Computed values

We ran AM05 on the magnesium zinc oxide MgZnO2 (space group P3m1, #156) and found that its cell volume is 47.69 Å³ and its number of formula units Z is 1. We ran r²SCAN on PbFCl-type SrBrF and found that its unit cell volume (Z = 2) is 131.8 Å³. We ran GFN1-xTB (tight binding) on the aluminum indium gallium nitride AlIn2Ga3N6 (space group C2/m, #12) and found that its conventional cell volume is 286.5 Å³ and its number of formula units Z is 2. When the gallium bismuth antimonide Ga2BiSb2 (space group Cmc2_1, #36) is calculated with r²SCAN, the unit cell volume (40 atoms) is 1254 Å³ and the volume per atom is 31.36 Å³. We ran LDA on C49 ZrSi2 and found that its unit cell volume is 193.2 Å³, its number of atoms in the cell is 12 and its volume per atom is 16.10 Å³. We ran CHGNet 0.3.0+D3(BJ) (machine-learned potential) on the lead zirconium tin oxide Pb2ZrSnO6 (space group R3m, #160) and found that its conventional cell volume (hexagonal axes, 30 atoms) is 433.1 Å³. When BaCd(CO3)2 (space group P63/m) is calculated with r²SCAN, the unit cell volume is 278.4 Å³, the number of atoms in the cell is 20 and the volume per atom is 13.92 Å³. We ran PET-OMat-S (machine-learned potential) on intermetallic RhCu3 (space group Cmmm, #65) and found that its cell volume (Z = 2) is 100.2 Å³. When the strontium bismuth oxide Sr2Bi2O5 (space group Pnma, #62) is calculated with r2SCAN+D4, the unit cell volume (Z = 4) is 673.2 Å³. When Cd4Mg3ZnSe3Te5 (space group Pm, #6) is calculated with PET-OMat-S (machine-learned potential), the volume of the unit cell is 513.2 Å³ and the number of atoms in the cell is 16. We ran r²SCAN on the gallium indium arsenide GaIn2As3 (space group P3m1, #156) and found that its unit cell volume is 318.3 Å³ and its number of formula units Z is 2. We ran r2SCAN+U+rVV10 on CuC5H6O4·H2O (space group P2_1/c, #14) and found that its cell volume V (Z = 4) is 649.8 Å³. We ran HSEsol on SnCo3Ge2 (space group P6/mmm) and found that its conventional cell volume (6 atoms) is 82.24 Å³. We ran r2SCAN+rVV10 on Pd2BrCl3 (space group P1) and found that its unit-cell volume is 135.8 Å³, its number of atoms in the cell is 6 and its volume per atom is 22.64 Å³. When KBaHgSbO6 (space group F-43m) is calculated with r2SCAN+rVV10, the unit cell volume is 562.0 Å³ and the number of formula units Z is 4. When the barium calcium titanium oxide BaCaTi2O6 (space group P4/mmm, #123) is calculated with MACE-MPA-0 (machine-learned potential), the unit cell volume is 124.2 Å³, the number of formula units Z is 1 and the volume per atom is 12.42 Å³. We ran r2SCAN+rVV10 on the magnesium indium telluride MgIn4Te4 (space group R-3m, #166) and found that its conventional cell volume (hexagonal axes, 27 atoms) is 868.9 Å³ and its volume per atom is 32.18 Å³. We ran PBE+D3(BJ) on the tantalum tin tungsten sulfide TaSnW2S8 (space group Pmm2, #25) and found that its unit-cell volume is 228.0 Å³ and its number of atoms in the cell is 12. We ran HSE on intermetallic VCu2 (space group Cmcm, #63) and found that its unit cell volume is 147.5 Å³ and its number of atoms in the cell is 12. When the silver titanium fluoride AgTiF6 (space group C2, #5) is calculated with r²SCAN, the unit cell volume (Z = 4) is 455.7 Å³. When the gallium aluminum arsenide GaAl2As3 (space group P3m1, #156) is calculated with r²SCAN, the cell volume is 137.1 Å³ and the number of atoms in the cell is 6. We ran r2SCAN+U on Al12Mo12O35N (space group Cm, #8) and found that its cell volume (120 atoms) is 1438 Å³. When Co6Zn3Si2Ge (space group Cmmm, #65) is calculated with r²SCAN, the unit cell volume (Z = 2) is 264.5 Å³. When tetragonal ZrO2 is calculated with CHGNet 0.3.0 (machine-learned potential), the volume of the conventional unit cell is 70.25 Å³ and the number of formula units Z is 2. We ran PW91 on the cadmium mercury sulfide CdHg4S5 (space group R3m, #160) and found that its cell volume (hexagonal axes, 30 atoms) is 781.3 Å³. When CSiO4 (space group R-3m) is calculated with MACE-MPA-0 (machine-learned potential), the volume of the unit cell (hexagonal axes) is 486.6 Å³ and the number of atoms in the cell is 36. When the molybdenum gallium carbide Mo2GaC (space group R3m, #160) is calculated with vdW-DF2, the unit cell volume (hexagonal axes) is 171.3 Å³ and the number of formula units Z is 3. We ran GGA-PBEsol on Mg3Hg3S4Se2 (space group Cm, #8) and found that its unit cell volume is 501.4 Å³ and its number of formula units Z is 2. We ran PET-OMat-S (machine-learned potential) on RuFe3C4 (space group R3) and found that its unit cell volume (hexagonal axes, 24 atoms) is 212.9 Å³. When Ga3B3As4Bi2 (space group P3m1, #156) is calculated with r²SCAN, the unit cell volume is 247.3 Å³ and the number of atoms in the cell is 12. We ran MACE-MPA-0 (machine-learned potential) on intermetallic Ta5W4Pt (space group P4/mmm, #123) and found that its volume of the unit cell is 170.5 Å³, its number of atoms in the cell is 10 and its volume per atom is 17.05 Å³. We ran r²SCAN on the uranium titanium nitride UTi4N4 (space group I4/m, #87) and found that its cell volume is 210.6 Å³ and its number of atoms in the cell is 18.